Simulation summary

At the r²SCAN+rVV10 with HSE06 band edges level, K on Ba's site in Ba3P2Se8 (P21/c) (site 4e at 0.42 0.52 0.33) (remark: further charges may be stable) shows a (0/1−) thermodynamic transition level above the valence band edge of 0.28 eV and a (0/1−) thermodynamic transition level below the conduction band edge of 1.76 eV.
At the r²SCAN with HSE06 band edges level, Cl replacing O in K2CdSe2O6 (R-3m, #166) shows a (1+/0) thermodynamic transition level above the valence band edge of 2.44 eV, a (1+/0) thermodynamic transition level below the conduction band edge of 3.02 eV, a (0/1−) thermodynamic transition level above the valence band edge of 3.46 eV and a (0/1−) thermodynamic transition level below the conduction band edge of 2.00 eV.
At the r²SCAN with HSE06 band edges level, P replacing Si in CdCu2SiSe2S2 (C2, #5) shows a (1+/0) thermodynamic transition level above the valence band edge of 1.43 eV, a (1+/0) thermodynamic transition level below the conduction band edge of 0.44 eV, a (0/1−) thermodynamic transition level above the valence band edge of 1.58 eV and a (0/1−) thermodynamic transition level below the conduction band edge of 0.28 eV.
At the r²SCAN with HSE06 band edges level, Si on N's site in Ba2CaC6O6N6 (R-3) shows a (0/1−) thermodynamic transition level above the valence band edge of 3.35 eV and a (0/1−) thermodynamic transition level below the conduction band edge of 2.68 eV.
According to DD-RSH-CAM, Li replacing Zn in cadmium zinc sulfide CdZnS2 (P-4m2, #115) (remark: further charges may be stable) has a (1+/1−) thermodynamic transition level above the valence band edge of 0.52 eV and a (1+/1−) thermodynamic transition level below the conduction band edge of 2.63 eV.
At the DD-RSH-CAM level, H in an interstitial position in neodymium metaborate (C2/c, #15) (remark: 4f levels left out) shows a (1+/1−) thermodynamic transition level above the valence band edge of 5.22 eV and a (1+/1−) thermodynamic transition level below the conduction band edge of 4.36 eV.
According to r²SCAN with HSE06 band edges, a Te monovacancy in CuLaTeS (P21/c, #14) (remark: further charges may be stable) has a (2+/0) thermodynamic transition level above the valence band edge of 0.77 eV and a (2+/0) thermodynamic transition level below the conduction band edge of 0.30 eV.
According to r²SCAN+rVV10 with HSE06 band edges, Cl vacancy in C8H14ClGaN6S2 (P-1) has a (1+/0) thermodynamic transition level above the valence band edge of 1.23 eV and a (1+/0) thermodynamic transition level below the conduction band edge of 1.04 eV.
According to r²SCAN+rVV10 with HSE06 band edges, vanadium replacing Cd in Cd4TeSe2S (I-42m, #121) has a (1+/0) thermodynamic transition level above the valence band edge of 1.25 eV and a (1+/0) thermodynamic transition level below the conduction band edge of 0.31 eV.
At the r²SCAN level, the Ga-Al pair (Ga_In–Al_In) in cubic diindium trioxide shows a (1+/0) thermodynamic transition level above the valence band edge of 0.04 eV.
At the r²SCAN with HSE06 band edges level, P replacing Si in Zn2Si2SbAs3 (C2, #5) shows a (1+/0) thermodynamic transition level above the valence band edge of 0.98 eV, a (1+/0) thermodynamic transition level below the conduction band edge of 0.40 eV, a (0/1−) thermodynamic transition level above the valence band edge of 1.28 eV and a (0/1−) thermodynamic transition level below the conduction band edge of 0.10 eV.
At the HSE level, an Ag monovacancy in silver zinc aluminum telluride AgZn2AlTe4 (I-42m, #121) shows a (0/1−) thermodynamic transition level above the valence band edge of 0.05 eV and a (0/1−) thermodynamic transition level below the conduction band edge of 2.03 eV.